Computed values

Crystal  Symmetry  Theory  Result
ordered Zr0.5Hf0.5O2  Cmmm  DFT-LDA  cell volume (12 atoms) 147.5 Å³
Ga4AlP5  R3m  PET-OMat-S (machine-learned potential)  cell volume (hexagonal axes) 626.0 Å³; number of formula units Z 3
Ba2BiNbO6  R-3  HSE  cell volume (hexagonal axes, Z = 3) 469.5 Å³; volume per atom 15.65 Å³
CsKZn2P2  P-3m1  PET-OMat-S (machine-learned potential)  cell volume (6 atoms) 162.4 Å³
Sr3YO  Pm-3m  HSE  cell volume (Z = 1) 163.6 Å³; volume per atom 32.73 Å³
Nb2TaW6  C2/m  PET-OMat-S (machine-learned potential)  cell volume 301.8 Å³; number of formula units Z 2
CePdAs2  P4/nmm  GGA-PBEsol  cell volume 154.5 Å³; number of atoms in the cell 8
TaVO5  I4mm  GGA-PBE  cell volume (14 atoms) 244.0 Å³
Ru2Pt  I4/mmm  r2SCAN+rVV10  cell volume 83.88 Å³; number of formula units Z 2
Au5Cd  P-62m  r²SCAN  cell volume 107.2 Å³; number of formula units Z 1
Gd2AsO5  P-1  r²SCAN  cell volume 476.2 Å³; number of formula units Z 4; volume per atom 14.88 Å³
Ti5Mn4Ag  P4/mmm  r²SCAN  cell volume (Z = 1) 143.3 Å³; volume per atom 14.33 Å³
ScCrVSe4  Cm  r²SCAN  cell volume (14 atoms) 293.6 Å³
Pu3O8  Cmcm  r²SCAN  cell volume 674.5 Å³; number of formula units Z 4
ScSbTe  I4/mmm  r2SCAN+D3(BJ)  cell volume (Z = 4) 302.5 Å³
Na3MoO4Cl  P4/nmm  optB86b-vdW  cell volume 298.8 Å³; number of formula units Z 2
Ca2FeNbO6  P4/mmm  GGA-PBEsol  cell volume 115.9 Å³; number of atoms in the cell 10
BiScO3  R3m  GGA-PBE  cell volume (hexagonal axes, 15 atoms) 226.0 Å³
HfNiSi  F-43m  GGA-PBE  cell volume 193.4 Å³; number of formula units Z 4; volume per atom 16.12 Å³
CuCrTiO4  P6_3  r2SCAN+U  cell volume 454.4 Å³; number of formula units Z 6
BaH2  Pnma  PET-OMATPES (a learned potential that was trained on r2SCAN), at its own relaxed structure and not DFT's  cell volume 218.6 Å³; number of atoms in the cell 12
Au2Ag  P-3m1  GGA-PBEsol  cell volume 50.52 Å³; number of atoms in the cell 3
In2GaAlAs4  Amm2  r²SCAN  cell volume 408.1 Å³; number of formula units Z 2
Y2W2O7  I4_1/a  r2SCAN+U  cell volume 549.1 Å³; number of atoms in the cell 44; volume per atom 12.48 Å³
ZrNbAlC  P-6m2  r²SCAN  cell volume (Z = 2) 126.4 Å³
B2 TiPd  Pm-3m  SCAN  cell volume 31.07 Å³; number of formula units Z 1
A15 V3Pt  Pm-3n  CHGNet 0.3.0 (machine-learned potential)  cell volume 111.8 Å³; number of formula units Z 2
α-Fe6Ga5  -  r²SCAN  cell volume 579.0 Å³; number of atoms in the cell 44
MgZn3O4  P3m1  PET-OMat-S (machine-learned potential)  cell volume (8 atoms) 98.91 Å³
BaSrTi2O6  Fm-3m  DFT-LDA  cell volume 476.7 Å³; number of atoms in the cell 40; volume per atom 11.92 Å³
beta-GeS2  -  vdW-DF3-opt2  cell volume (48 atoms) 1221 Å³
Hf3Cu2Al7  R-3m  GGA-PBEsol  cell volume (hexagonal axes, 36 atoms) 573.2 Å³; volume per atom 15.92 Å³